Crystal & System & Theory & Remark & Schottky barrier height change for electrons relative to the clean interface [eV] \\
\hline
N in place of Ge or Si at the interface of CoSi2(001) on Si0.5Ge0.5(001) & 1.62×10¹⁴ per cm² & HSE06 & another sort of site lies lower; an idealized interface; the same calculation in r2SCAN failed its lab check & 0.01 \\
Bi_Si at the B-type CoSi$_{2}$/Si(111) interface & 1.95×10¹⁴ atoms/cm² & HSE06 & an idealized interface; the same calculation in r2SCAN failed its lab check & -0.34 \\